Simulation summary

## rhombohedral Al1 La2 O6 Sc1 (space group R-3), (0001)-plane biaxial strain: +0.8%
SevenNet-0 (machine-learned potential) results
strain-induced change in total energy: 1.640 meV per atom
average in-plane stress (tensile positive): 2.653 GPa

## CuAlO2, doped with 10^17.5 cm⁻³ Mg, grown at 1100 °C with anion share 0.5 and copper share 1
VASP (PBEsol with hybrid band edges) results
supersaturation in energy terms: -1.14 eV

## orthorhombic Br1 Cl1 In1 K1 (space group Amm2)
optB88-vdW results
E_f: -1.57 eV/atom

## trigonal Hf1 Se1 Te1 (space group P3m1), two-dimensional (2D) nanosheet, 1 ML
PBE results
remark: doubtful: it includes the strain energy of another functional's geometry
cleaving energy: -0.05 J m⁻²

## K2Be2O3 (space group I213)
HSE06 results
calculated smallest valence-to-conduction band separation at the same k-point: 4.29 eV

## 4H-BaRuO3 (space group P63/mmc), In substituting for Ru, 1 in 8
SevenNet-l3i5 (machine-learned potential) results
ΔE_sub: -1.04 eV

## hexagonal O4 P1 Tl3 (space group P6_3)
a fit to the RPA's screening (on r2SCAN's bands) results
screening parameter μ: 1.23 Å⁻¹

## Al2AsSb (space group P-4m2), +2.4% uniaxial strain along [001]
GW (G0W0 from PBE) results
calculated energy gap: 1.31 eV